Within DFT (PBE), rock-salt vanadium nitride in #225 is found to have a conventional cell volume of 70.44 Å³, a number of formula units Z of 4 and a volume per atom of 8.805 Å³.

Within PET-OMAD-S (machine-learned potential), Si2CGe in P3m1 is found to have a conventional cell volume of 59.94 Å³ and a number of atoms in the cell of 4.

Au5BiS4 in P-1 was studied in DFT (PBEsol), where its conventional cell volume equals 222.3 Å³ and its number of atoms in the cell equals 10.

Within B3LYP, cadmium antimonide in #61 is found to have a conventional cell volume (Z = 8) of 502.7 Å³.

Ca2ZrSnO6 in #225 was studied in DFT-LDA, where its conventional cell volume (Z = 4) equals 515.1 Å³ and its volume per atom equals 12.88 Å³.

Within PET-OMAD-S (machine-learned potential), K2As4S7 in #15 is found to have a conventional cell volume (52 atoms) of 1268 Å³ and a volume per atom of 24.39 Å³.

silicon monotelluride in #36 was studied in r²SCAN+D4, where its conventional cell volume (Z = 4) equals 231.7 Å³.

Co3VPO8 in #12 was studied in PBE+U, where its conventional cell volume (Z = 4) equals 565.8 Å³.

Ta2Mn in I4/mmm was studied in AM05, where its conventional cell volume (Z = 2) equals 90.81 Å³.

Within r2SCAN meta-GGA, NbCu2 in #191 is found to have a conventional cell volume (Z = 1) of 40.50 Å³ and a volume per atom of 13.50 Å³.

HfZr2TiO8 in #38 was studied in MACE-MPA-0 (machine-learned potential), where its conventional cell volume (24 atoms) equals 272.0 Å³ and its volume per atom equals 11.33 Å³.

Within DFT (PBEsol), CrAu4 in #12 is found to have a conventional cell volume (10 atoms) of 164.6 Å³.

Ge2CO2 in I-4m2 was studied in revPBE+D3(BJ), where its conventional cell volume equals 119.9 Å³ and its number of atoms in the cell equals 10.

Within r2SCAN meta-GGA, FrAsSe3 in P21 is found to have a conventional cell volume (Z = 2) of 361.7 Å³.

Within HSE06 hybrid DFT, LaAlSe2 in #6 is found to have a conventional cell volume of 98.53 Å³, a number of formula units Z of 1 and a volume per atom of 24.63 Å³.

Within PET-OMAD-S (machine-learned potential), Ga3Al3N5Sb in #8 is found to have a conventional cell volume of 317.5 Å³, a number of formula units Z of 2 and a volume per atom of 13.23 Å³.